First-principles data

Task: estimate the r2SCAN + spin-orbit coupling result for holes in SbN2F5 [Immm] (remark: The holes are so heavy that they may hop rather than move in bands, which the calculation assumes).
Answer: highest power factor over relaxation time (300 K) 14 ×10¹⁰ W/(m K² s), highest power factor over relaxation time (600 K) 12 ×10¹⁰ W/(m K² s) and highest power factor over relaxation time (900 K) 9.2 ×10¹⁰ W/(m K² s)

Q: What does r2SCAN + spin-orbit coupling give for n-type carriers in rocksalt NaF [Fm-3m]?
A: The highest power factor over relaxation time (300 K) is 3.2 ×10¹⁰ W/(m K² s), the highest power factor over relaxation time (600 K) is 8.9 ×10¹⁰ W/(m K² s) and the highest power factor over relaxation time (900 K) is 16 ×10¹⁰ W/(m K² s).